Q: What does DFT-PBEsol give for LaRu2SiAs (space group I4mm)?
A: The conventional cell volume is 176.9 Å³ and the number of formula units Z is 2.

Task: estimate the PET-OMAD-S (machine-learned potential) result for Ta3As2P (space group Cmcm).
Answer: unit cell volume 397.4 Å³ and number of formula units Z 4

Task: estimate the DFT (r2SCAN) result for NaAu2Si2 (space group I4/mmm).
Answer: conventional cell volume 187.3 Å³ and number of formula units Z 2

Task: estimate the r2SCAN+rVV10 result for PdNi2Ge4 (space group R-3m).
Answer: cell volume V (hexagonal axes) 315.6 Å³, number of formula units Z 3 and volume per atom 15.03 Å³

Task: estimate the vdW-DF-cx result for ZrPd4Te5Se5 (space group P3m1).
Answer: unit cell volume 350.2 Å³ and number of atoms in the cell 15

Q: What does DFT (r2SCAN) give for LaPt3B (space group P4mm)?
A: The cell volume is 83.85 Å³ and the number of formula units Z is 1.

Task: estimate the DFT (r2SCAN) result for Sr2MnRh4Ge3 (space group P-4m2).
Answer: unit cell volume (Z = 1) 187.0 Å³

Q: What does rVV10 give for Co2Ga2Se5 (space group P-3m1)?
A: The conventional cell volume (Z = 1) is 192.8 Å³.